Calculated properties

| Compound | Symmetry | Theory | net magnetic moment μ [μ_B/atom] | experiment |
|---|---|---|---|---|
| La2MgO6V | R-3, No. 148 | PBEsol | 0.10 | - |
| NaMgPuCl6 | P-31c | r2SCAN+U | 0.56 | - |
| F6KLiRu | P312, No. 149 | r²SCAN | 0.22 | - |
| NpOSe | P4/nmm | PBEsol | 1.00 | - |
| CoO4Os | C2/m, No. 12 | HSE06 | 0.00 | - |
| AuEuIn | Pnma, No. 62 | r²SCAN | 0.00 | - |
| sulvanite Cu3NbTe4 | P-43m | r²SCAN | 0.00 | - |
| Heusler Co2MnSi | Fm-3m, No. 225 | PBEsol+SOC | 1.25 | saturation moment per atom 1.24 μB (bulk) |